Computed values

ZrCu3Al2 intermetallic in P6/mmm was studied in r²SCAN, where its Drude plasma energy ħΩ_p equals 4.20 eV, its RMS Fermi velocity equals 4.76 ×10⁵ m/s, its figure of merit ρ0λ equals 14.5 ×10⁻¹⁶ Ω m², its minimum plasma energy ħω_p equals 4.18 eV, its maximum plasma energy ħω_p equals 4.24 eV and its ρλ along the most favorable axis equals 14.2 ×10⁻¹⁶ Ω m². Within SCAN+rVV10, BaLaMg5Si3 in Imm2 (remark: doubtful: it includes the strain energy of another functional's geometry) is found to have a ΔHf of -0.3 eV/atom. Within r²SCAN, trigonal K3ErV2O8 (remark: 4f levels left out) is found to have an energy above the convex hull of 0.0 meV per atom and a crystallographic density Dx of 3.79 g/cm3. Within r2SCAN+rVV10, C8H3BrO4Zn in P21/c is found to have a volume of 12 Å³/atom. Within r2SCANh, BiScO3 in C2/c is found to have an electronic contribution to the dielectric constant of 4.96, a lowest zone-center optical phonon frequency of 54 cm⁻¹ and a highest zone-centre vibrational frequency including the LO shift of 672 cm⁻¹. scandium yttrium nitride (Sc3Y2N5) in Immm was studied in r²SCAN, where its vt (polycrystal) equals 5.394 km s⁻¹ and its θD from elastic constants equals 758.4 K. MgGeN2 in Cm was studied in r²SCAN, where its ratio of bulk to shear moduli (K/G) equals 1.84, its vl equals 7.90 km s⁻¹, its shear wave velocity equals 4.43 km s⁻¹, its mean sound speed equals 4.94 km s⁻¹, its Debye temperature θD equals 646 K and its minimal lattice thermal conductivity (k_min) equals 1.8 W/(m·K). Within r2SCAN+rVV10, lanthanum sulfide (La8S11) in Cmcm is found to have a 5d-projected local density of states at the Fermi level per eV per lanthanum atom of 0.24, a 4f-projected local density of states at the Fermi level per eV per lanthanum atom of 0.046 and a 3p-projected local density of states at the Fermi level per eV per sulfur atom of 0.013. Zn2GaPN4 in I-42m was studied in HSE06, where its magnetic moment per atom equals 0.0 μ_B/atom. WSbBi in I4/mmm (under uniaxial strain of -0.8% in the [001] direction) was studied in r2SCAN+rVV10, where its volume equals 26 Å³/atom. Within r2SCAN+rVV10, rubidium thallium tin chloride (RbTlSnCl4) in I4mm is found to have a calculated band-gap energy of 1.6 eV. Within r²SCAN, Fe3CoGa intermetallic in Cm is found to have a crystallographic density Dx of 8.23 g/cm3, an energy relative to competing phases of 57 meV per atom, a cohesive energy (E_coh) of 4.43 eV/atom and a density of states at the Fermi level of 0.44 per eV per atom. ZrTi2Se4 in C2/m was studied in r²SCAN, where its ρλ figure of merit along the worst transport axis equals 122 ×10⁻¹⁶ Ω m² and its spin polarisation of the current equals 46 %. Li2TlAsS4 in I-42m (+1.5% biaxial strain in the (100) plane) was studied in PET-OMat-S (machine-learned potential), where its volume equals 24 Å³/atom. silver cobalt chromium sulfide (Ag2CoCr2S6) in C2/m (at a temperature of 600 K) was studied in r²SCAN, where its third-order force as a percentage of the second-order force for classical thermal displacements equals 25, its percent of heat-carrying phonon scattering due to four-phonon processes equals 28 and its percentage of lattice thermal conductivity from wave-like tunnelling equals 8. Within r²SCAN, MgSiO3 in Pbcn (at 300 K) is found to have a κL along a in a single 100 nm grain of 2.8 W/(m·K), a lattice thermal conductivity κL of an individual 100 nm crystallite along the b axis of 3.0 W/(m·K) and a c-axis lattice thermal conductivity of a single 100 nm grain of 7.1 W/(m·K).